DFT results

## Si$_{0.59}$Mg$_{0.33}$B$_{0.08}$O$_{1.63}$ glass
r2SCAN+rVV10 results
remark: a learned potential made the glass
mean bond length: 1.764 Å
formation energy: -2.926 eV/atom